formula; space group; theory; result
C15H10BrFO; P-1; r²SCAN+rVV10 shifted to the HSE06 gap; "refractive index at 589 nm (at 17° from b) 1.61; refractive index at 589 nm (at 21° from a) 1.93; refractive index at 589 nm (at 31° from c) 2.43"
CsK2In3Br6; C2/m; r²SCAN+rVV10 shifted to the HSE06 gap; "refractive index at 589 nm (at 7° from c) 2.11; refractive index at 589 nm (nearly perpendicular to the bc plane) 2.16; refractive index at 589 nm (along b) 2.17"
SbAs3Te6; P2_1/m; r²SCAN+rVV10 shifted to the HSE06 gap; "refractive index at 589 nm (along b) 4.74; refractive index at 589 nm (at 34° from c) 5.21; refractive index at 589 nm (at 51° from a) 6.21"
Cs2SrCrCl6; I4/mmm; r²SCAN+U+rVV10 shifted to the HSE06 gap; "refractive index at 589 nm (across c) 1.69; refractive index at 589 nm (along c) 1.67"